DFT results

[phonons alone in PBEsol, at 300 K] Sc3Ir3Ge2B (P-62m): electron MFP at 300 K = 5.7 nm